Simulation summary

With r2SCAN+U, we obtain for K2O7Ti3 in P21/m, #11 a shear elastic modulus of 43 GPa and a Young's modulus E of 112 GPa.
With r2SCAN+rVV10, we obtain for Ca2TiSnSi2O10 in P-1 a shear elastic modulus of 68 GPa and a Young's modulus E of 175 GPa.
Calculations on PSbZr2 in P63/mmc, #194 with r2SCAN meta-GGA yield a shear elastic modulus of 72.7 GPa, a Young's modulus E of 182 GPa, a Poisson ratio (ν) of 0.25, a density of 6.53 g/cm^3, a bulk modulus of 120 GPa and a universal elastic anisotropy index of 0.69.
With r2SCAN meta-GGA, we obtain for Au4La2Zn5 in Fmmm, #69 a shear elastic modulus of 36.0 GPa, a Young's modulus E of 96.1 GPa, a Poisson ratio (ν) of 0.33, a density of 10.4 g/cm^3, a bulk modulus of 96.6 GPa and a universal elastic anisotropy index of 0.10.
With r2SCAN meta-GGA, we obtain for LiCa3RuO6 in R-3c a shear elastic modulus of 64 GPa and a Young's modulus E of 161 GPa.
Calculations on K2PdS2 in Immm, #71 with r2SCAN+rVV10 yield a shear elastic modulus of 22 GPa and a Young's modulus E of 55 GPa.
Calculations on Co4Sc5Sn in P4/mmm, #123 with r2SCAN meta-GGA yield a shear elastic modulus of 56.5 GPa, a Young's modulus E of 141 GPa, a Poisson ratio (ν) of 0.25, a density of 5.66 g/cm^3, a bulk modulus of 92.1 GPa and a universal elastic anisotropy index of 0.10.
With r2SCAN meta-GGA, we obtain for shandite-type Ni3S2Sn2 in R-3m, #166 a shear elastic modulus of 40.0 GPa, a Young's modulus E of 103 GPa, a Poisson ratio (ν) of 0.29, a density of 6.95 g/cm^3, a bulk modulus of 80.5 GPa and a universal elastic anisotropy index of 0.37. Experimentally, it has a density of 6.97 g/cm³ (rhombohedral, calculated from X-ray cell).
With r2SCAN meta-GGA, we obtain for Ir7Rh in Fm-3m, #225 a shear elastic modulus of 229 GPa and a Young's modulus E of 569 GPa.
With r2SCAN+U, we obtain for Cr2Ni3O6 in C2/m, #12 a shear elastic modulus of 102 GPa and a Young's modulus E of 258 GPa.
With r2SCAN+rVV10, we obtain for P3Rb2 in Fmmm, #69 a shear elastic modulus of 9.8 GPa, a Young's modulus E of 25.2 GPa, a Poisson ratio (ν) of 0.28, a density of 2.81 g/cm^3, a bulk modulus of 19.2 GPa and a universal elastic anisotropy index of 0.33.
With r2SCAN meta-GGA, we obtain for HfMgPdZn in F-43m, #216 a shear elastic modulus of 45.6 GPa, a Young's modulus E of 121 GPa, a Poisson ratio (ν) of 0.33, a density of 9.16 g/cm^3, a bulk modulus of 118 GPa and a universal elastic anisotropy index of 1.4.